Computed values

| Formula | Space group | Case | Functional | Surface ionization energy [eV] |
|---|---|---|---|---|
| monoclinic V3Ga2MgO8(001) surface | C2/m | top layer Ga, then 4 O, from the bulk band edges | DFT-r2SCAN | 4.29 |
| hexagonal AuAgY2S4(0001) surface | P-6m2 | top layer a half layer of Ag, then S, from the bulk band edges | DFT-HSE06 | 5.62 |